DFT results

With r2SCAN meta-GGA, we obtain for CuZrSn (P63mc) an electrical resistivity at 300 K of 46.4 uOhm cm.